At the DFT-r2SCAN level, Sr$_5$Rh$_3$ (P6$_3$/mcm) shows a plasma frequency ω$_p$ of 2.18 eV, a Fermi-surface rms average of v$_F$ of 3.18 ×10⁵ m/s, a λ × ρ$_0$ of 35.6 ×10⁻¹⁶ Ω m², a lowest free-carrier plasma energy of 1.55 eV, a max. plasma freq. of 3.07 eV and a best-axis ρλ of 18.8 ×10⁻¹⁶ Ω m².
At the r2SCAN+rVV10 level, AgMg3Se4 (I-42m) shows a red-green coordinate a* minus yellow-blue coordinate b* of 12.5.
At the DFT-r2SCAN level, K$_4$WO$_5$ (P-1) shows an E_above_hull of 0.0 meV/atom, an atomisation energy per atom of 4.68 eV/atom, a ρ$_{calc}$ of 3.92 g/cm³ and a SOC-corrected formation energy of -2.122 eV/atom.
At the r2SCAN+rVV10 shifted to the HSE06 gap level, KNaThBr$_6$ (P-31c) shows a n(0) of 1.72, a high-frequency dielectric constant of 2.97, a RI at 589 nm of 1.75, a long-wavelength birefringence of 0.006, an optical birefringence at 589 nm of 0.007 and an Abbe's number of 33.
According to r2SCAN+D3(BJ), PbO$_2$ (lead(IV) oxide) (I4$_1$/amd) (remark: doubtful: the gap is so narrow that the bands may be crossed or inverted) has a calculated direct gap E$_g$,dir of 0.472 eV.
At the r2SCAN+U level, a (114)-oriented surface of WO$_3$ (tungstic oxide) (I-42d) shows an E$_{surf}$ of 0.71 J/m².
According to HSE06 + SOC, TeS (P1) has an intrinsic S(600 K) along the σ$_{max}$ axis of 816 μV K⁻¹, an intrinsic S(900 K) along the σ$_{max}$ axis of 610 μV K⁻¹ and a Seebeck coeff. (intrinsic, 3rd most conductive direction, 900 K) of -45 μV K⁻¹.
According to r2SCAN+rVV10 with HSE06 band edges, the Bi$_2$Se$_3$/phosphorene vdW heterojunction (remark: unreliable, as it has next to no gap; this method failed a lab check: barrier for holes) has a valence band offset E$_v$(bottom layer) − E$_v$(top layer) of 0.887 eV.
At the r2SCAN+SOC level, a neutral Ru vacancy in Ru2NiB2 (P4/mbm) (40-atom cell) shows a density of states within about 0.4 eV of the Fermi energy of 0.603 states/eV per atom.
According to DFT-r2SCAN, La2AgSn (Fm-3m) has a saturation magnetisation μ_0M_s of 0.094 T and a P(E$_F$) of 28 %.
At the DFT-r2SCAN level, Ca2Pd5Pt5 (Pmmm) shows a density of states at the Fermi level with spin-orbit coupling of 0.66 per eV per atom.
According to DFT-r2SCAN, ThRh (Cmcm) has a v$_F$ (rms) of 6.57 10⁵ m/s, an intraband plasma frequency for a-axis polarisation of 5.47 eV, a plasma frequency along the b axis of 4.49 eV and a ħω_p,c of 6.16 eV.
According to HSE06+D3(BJ), LiHgBr3 (C2/m) (+1% biaxial strain in the (001) plane) has a calculated energy gap of 3.02 eV.
At the DFT-HSE06 level, CsAlBr$_4$ (cesium aluminum bromide) (Pnma) shows a calculated energy gap of 5.63 eV.
According to r2SCAN+rVV10, TlAg$_2$YBr$_6$ (R3) has an E$_f$ of -1.19 eV/atom.
At the r2SCAN+rVV10 level, Ba$_2$ScAlTe$_5$ (Cmc2$_1$) (for T = 600 K) shows a median v$_g$ of heat-carrying phonons along the direction of lowest κ of 1.1 km s⁻¹ and a median relaxation time τ of the heat carriers in the most thermally resistive direction of 11 ps.